{"formula": "HfSe6(P2Se6)", "sg": "P1, no. 1", "xc": "r2SCAN+rVV10", "crystallographic density D_x [g cm⁻³]": 4.44, "atomization energy per atom [eV per atom]": 3.40}